Simulation summary

At the r²SCAN+rVV10 level, NiScAlS4 in Pnma shows a D_calc of 3.22 g/cm³, an energy relative to competing phases of 17 meV/atom and an E_coh of 4.97 eV per atom.

According to DFT (r2SCAN), La2Ag2O2TeSe in P4mm has a mean vibrational wavenumber of the Ag sublattice of 74 cm⁻¹, a mean vibrational wavenumber of the La sublattice of 127 cm⁻¹, a mean vibrational wavenumber of the O sublattice of 350 cm⁻¹, a mean vibrational wavenumber of the Te sublattice of 101 cm⁻¹ and a mean vibrational wavenumber of the Se sublattice of 122 cm⁻¹.